Computed values

GaGeO3 [No. 162]; evGW0; theoretical bandgap energy: 4.99 eV
Rb2PuSi3O9 [P63/m]; HSE06; theoretical bandgap energy: 3.52 eV
FeTlI3 [No. 62]; r2SCAN+U+rVV10; theoretical bandgap energy: 2.25 eV
HgAuCsTe2 [No. 67]; GW (G0W0 from HSE06); theoretical bandgap energy: 1.78 eV